Simulation summary

Formula, Space group, Theory, Result
SrHoIO6, P-31c, DFT (r2SCAN), conventional cell volume 274.0 Å³; number of atoms in the cell 18; volume per atom 15.22 Å³
cubic antiperovskite Mg3NSb, -, PBEsol0, conventional cell volume 80.14 Å³; number of formula units Z 1